DFT results

Compound  Space group  System  Method  Result
Al<sub>2</sub>Ti  Immm, No. 71  in the Al<sub>2</sub>Cu lattice  r²SCAN  density of states N(E) averaged over approximately E<sub>F</sub> ± 0.2 eV 1.024 states/eV per atom; ⟨v<sub>F</sub>⟩ 3.037 10⁵ m/s
Cd<sub>3</sub>Se<sub>2</sub>Te  P3m1, No. 156  P dopant on a Se site (site 2 of 2), 12.5% P doping  optB86b-vdW  calculated maximum gap around the Fermi energy 0.230 eV; calculated occupied-unoccupied gap 0.000 eV